Calculated properties

1. Na6Hg3F14 (P3): r²SCAN net spin moment μS from a spin-orbit calculation 1.96 μB per formula unit
2. CaO12Pu3Rb2 (P-1, triclinic): r²SCAN+U net spin moment μS from a spin-orbit calculation 1.83 μB per formula unit
3. LaCo2Sb2 (P4/nmm): r²SCAN net spin moment μS from a spin-orbit calculation 0.94 μB per formula unit
4. Cs2ScPu3O12 (R-3m): r²SCAN net spin moment μS from a spin-orbit calculation 2.84 μB per formula unit